HSE gives an aluminum-for-zirconium substitution complexed with a magnesium-for-zirconium substitution in m-zirconium oxide (remark: the host may rearrange around Al_Zr–Mg_Zr(+1); the host may rearrange around Al_Zr–Mg_Zr(0)) a donor level (+/0) above Ev of 0.54 eV and a donor level (+/0) below Ec of 4.67 eV.
r2SCAN with HSE06 band edges gives N vacancy in GaAl3N4 in Cm (site 2a at 0.44 0 0.76) an acceptor level (0/-) above Ev of 4.29 eV and an acceptor level (0/-) below Ec of 0.60 eV.
r2SCAN+rVV10 with HSE06 band edges gives a missing antimony atom in rhombohedral GST-124 (GeSb2Te4) in R3m, #160 (3a (0, 0, 0.24)) (remark: Its formation energy is below zero at every Fermi level, so either the crystal takes up this defect in bulk, or a competing phase that would limit it isn't listed) an acceptor level (0/-) above Ev of 0.00 eV, an acceptor level (0/-) below Ec of 0.40 eV, a double acceptor level (-/2-) above Ev of 0.00 eV, a double acceptor level (-/2-) below Ec of 0.40 eV, a triple acceptor level (2-/3-) above Ev of 0.01 eV and a triple acceptor level (2-/3-) below Ec of 0.39 eV.
DD-RSH-CAM predicts that S vacancy in I-Cu2WS4 in I-42m has a donor level (+/0) above Ev of 0.47 eV and a donor level (+/0) below Ec of 2.33 eV.
r2SCAN+rVV10 with HSE06 band edges predicts that an oxygen-for-antimony substitution in rhombohedral CdAl4Sb4S in R3m, #160 (3a (0, 0, 0.95)) has a transition level (+/-) above Ev of 0.53 eV and a transition level (+/-) below Ec of 0.82 eV.
HSE gives a chromium-for-scandium substitution in rhombohedral Li2ScIO6 in R3, #146 (remark: further charges may be stable) a transition level (3+/+) above Ev of 0.62 eV, a transition level (3+/+) below Ec of 4.04 eV, a donor level (+/0) above Ev of 1.13 eV, a donor level (+/0) below Ec of 3.53 eV, a transition level (0/3-) above Ev of 4.21 eV and a transition level (0/3-) below Ec of 0.46 eV.
r2SCAN with HSE06 band edges predicts that a missing sulfur atom in trigonal ordered MgSe0.5S0.5 in P3m1, #156 has a transition level (2+/0) above Ev of 2.15 eV and a transition level (2+/0) below Ec of 1.71 eV.
DD-RSH-CAM predicts that a hydrogen interstitial in orthorhombic calcium ethanedioate (CaC2O4) in Pmna, #53 has a donor level (+/0) above Ev of 5.53 eV, a donor level (+/0) below Ec of 2.96 eV, an acceptor level (0/-) above Ev of 5.71 eV and an acceptor level (0/-) below Ec of 2.78 eV.
HSE predicts that an indium-for-hafnium substitution in glassy La18.18Hf18.18O63.64 (at.%) (site-averaged) (remark: this method failed its lab check; a learned potential made the glass) has an acceptor level (0/-) above Ev of 0.84 eV, an acceptor level (0/-) below Ec of 4.49 eV, a double acceptor level (-/2-) above Ev of 4.82 eV, a double acceptor level (-/2-) below Ec of 0.51 eV, a triple acceptor level (2-/3-) above Ev of 3.73 eV and a triple acceptor level (2-/3-) below Ec of 1.60 eV.
HSE predicts that a carbon-for-arsenic substitution in cubic ordered GaSb0.25As0.75 in P-43m, #215 has an acceptor level (0/-) above Ev of 0.03 eV and an acceptor level (0/-) below Ec of 0.81 eV.
r2SCAN with HSE06 band edges predicts that a bismuth-for-lead substitution in orthorhombic PZT 20/80 (Pb5ZrTi4O15) in Cmm2, #35 (crystallographic site 4e, x/a = 0, y/b = 0.2, z/c = -0.01) (remark: further charges may be stable) has a donor level (+/0) above Ev of 3.00 eV and a donor level (+/0) below Ec of 0.21 eV.
HSE predicts that an oxygen self-interstitial in monoclinic Na2BeSiO4 in P21/c, #14 has a donor level (+/0) above Ev of 1.04 eV, a donor level (+/0) below Ec of 5.49 eV, an acceptor level (0/-) above Ev of 3.92 eV, an acceptor level (0/-) below Ec of 2.60 eV, a double acceptor level (-/2-) above Ev of 4.36 eV and a double acceptor level (-/2-) below Ec of 2.16 eV.
DD-RSH-CAM gives N on Al's site in Ga3AlN4 in Cm a double donor level (2+/+) above Ev of 1.02 eV, a double donor level (2+/+) below Ec of 3.24 eV, a donor level (+/0) above Ev of 2.42 eV, a donor level (+/0) below Ec of 1.85 eV, an acceptor level (0/-) above Ev of 2.60 eV and an acceptor level (0/-) below Ec of 1.66 eV.
r2SCAN with HSE06 band edges predicts that F on O's site in BaMg3(CO3)4 in R32 (site 9e at 0.87 0 0.5) has a donor level (+/0) above Ev of 3.49 eV, a donor level (+/0) below Ec of 3.32 eV, an acceptor level (0/-) above Ev of 4.14 eV and an acceptor level (0/-) below Ec of 2.68 eV.
HSE predicts that a tantalum-for-molybdenum substitution in orthorhombic Cu2MoO4 in Fddd, #70 has an acceptor level (0/-) above Ev of 0.45 eV and an acceptor level (0/-) below Ec of 2.09 eV.
HSE predicts that a nitrogen-for-tellurium substitution in cubic Zn3BeTe4 in P-43m, #215 has an acceptor level (0/-) above Ev of 0.10 eV and an acceptor level (0/-) below Ec of 2.68 eV.
r2SCAN with HSE06 band edges gives a hydrogen interstitial in orthorhombic ordered Sr0.75Ca0.25O in Cmmm, #65 a transition level (+/-) above Ev of 3.36 eV and a transition level (+/-) below Ec of 1.45 eV.
HSE predicts that a magnesium-for-hafnium substitution complexed with a titanium-for-hafnium substitution in polar orthorhombic hafnium dioxide in Pca21, #29 (remark: the host may rearrange around Mg_Hf–Ti_Hf(0)) has a transition level (0/2-) above Ev of 1.50 eV and a transition level (0/2-) below Ec of 4.59 eV.
r2SCAN with HSE06 band edges predicts that interstitial H in Cu2SiSeS2 in Imm2 has a transition level (+/-) above Ev of 0.55 eV and a transition level (+/-) below Ec of 0.71 eV.
r²SCAN predicts that a silicon-for-lanthanum substitution complexed with a strontium-for-lanthanum substitution in hexagonal lanthanum(III) oxide in P-3m1, #164 has a donor level (+/0) above Ev of 0.10 eV and a transition level (0/2-) above Ev of 4.11 eV.
HSE predicts that Th on Rb's site in Rb4ThMo4O16 in C2/c (site 8f at 0.11 0.25 0.21) has a triple donor level (3+/2+) above Ev of 3.63 eV, a triple donor level (3+/2+) below Ec of 1.52 eV, a double donor level (2+/+) above Ev of 3.67 eV, a double donor level (2+/+) below Ec of 1.47 eV, a donor level (+/0) above Ev of 4.29 eV and a donor level (+/0) below Ec of 0.85 eV.
DD-RSH-CAM predicts that a missing oxygen atom in rhombohedral Sr7Hf(BO3)6 in R-3, #148 (18f site at (0.01, 0.74, 0.8)) has a double acceptor level (-/2-) above Ev of 8.00 eV and a double acceptor level (-/2-) below Ec of 0.28 eV.
HSE gives S on Cd's site in Hg3CdS4 in Pmn21 (remark: further charges may be stable) a triple donor level (3+/2+) above Ev of 0.02 eV, a triple donor level (3+/2+) below Ec of 0.87 eV, a double donor level (2+/+) above Ev of 0.35 eV, a double donor level (2+/+) below Ec of 0.54 eV, a donor level (+/0) above Ev of 0.57 eV and a donor level (+/0) below Ec of 0.32 eV.
DD-RSH-CAM gives a carbon-for-oxygen substitution in rhombohedral Te4O9 in R-3, #148 (18f site at (0.03, 0.77, 0.55)) a transition level (4+/3+) above Ev of 2.49 eV, a transition level (4+/3+) below Ec of 1.96 eV, a triple donor level (3+/2+) above Ev of 2.92 eV, a triple donor level (3+/2+) below Ec of 1.53 eV, a double donor level (2+/+) above Ev of 3.02 eV and a double donor level (2+/+) below Ec of 1.43 eV.